Simulation summary

At the r²SCAN+rVV10 with HSE06 band edges level, antisite lead on the sulfur sublattice (Pb_S) in galena (lead(II) sulfide) (space group Fm-3m) (in the growth that favours it most) (remark: further charges may be stable) shows a formation energy with Fermi level in mid gap of 2.18 eV.
At the r²SCAN+rVV10 with HSE06 band edges level, a bromine-for-selenium substitution (Br_Se) in bismuth aluminum selenide BiAl2Se4 (space group P4/nnc) (in the growth that favours it most) shows a formation energy with Fermi level in mid gap of 0.63 eV.
According to r²SCAN with HSE06 band edges, a zirconium-for-lanthanum substitution (Zr_La) in LaSbO4 (lanthanum orthoantimonate) (space group P2_1/c) (in the growth that favours it most) (remark: further charges may be stable) has a formation energy with Fermi level in mid gap of 0.76 eV.
At the r²SCAN with HSE06 band edges level, C on N's site in BeGeN2 (space group Pna21) (site 4a at 0.09 0.63 0.39, in equilibrium with the phases into which the crystal would decompose) shows a formation energy with Fermi level in mid gap of 2.30 eV.
At the r²SCAN+rVV10 with HSE06 band edges level, an interstitial hydrogen atom (H_i) in kesterite SnZnAg2Te4 (in the growth that favours it most) shows a formation energy with Fermi level in mid gap of 1.70 eV.
According to r²SCAN+rVV10 with HSE06 band edges, S on Cd's site in HgCd3S4 (space group P-43m) (in the growth that favours it most) (remark: further charges may be stable) has a formation energy with Fermi level in mid gap of 1.99 eV.
According to r²SCAN with HSE06 band edges, a missing hydrogen atom (v_H) in sodium yttrium ruthenium hydride NaYRuH6 (space group F-43m) (in the growth that favours it most) has a formation energy with Fermi level in mid gap of 0.83 eV.
At the r²SCAN with HSE06 band edges level, a fluorine-for-selenium substitution (F_Se) in ullmannite-type IrBiSe (in the growth that favours it most) (remark: further charges may be stable) shows a formation energy with Fermi level in mid gap of 2.26 eV.
At the r²SCAN with HSE06 band edges level, a magnesium-for-gallium substitution (Mg_Ga) in GaAg2BS4 (space group I-4) (in the growth that favours it most) shows a formation energy with Fermi level in mid gap of -0.13 eV.
At the r²SCAN with HSE06 band edges level, Si vacancy in wollastonite (CaSiO3) (space group P-1) (site 2i at 0.23 0.55 0.32, in the growth that favours it most) (remark: further charges may be stable) shows a formation energy with Fermi level in mid gap of 4.88 eV.
At the r²SCAN+rVV10 with HSE06 band edges level, a missing tellurium atom (v_Te) in ordered ZnTe0.5Se0.5 (space group Cm) (site 2a at 0.68 0 0.54, in the growth that favours it most) (remark: further charges may be stable) shows a formation energy with Fermi level in mid gap of 2.50 eV.
According to r²SCAN+rVV10 with HSE06 band edges, a fluorine-for-oxygen substitution (F_O) in C9H5CrNO4 (space group P2_1/c) (site 4e at 0.45 0.62 0.05, in equilibrium with the phases into which the crystal would decompose) (remark: further charges may be stable) has a formation energy with Fermi level in mid gap of 1.62 eV.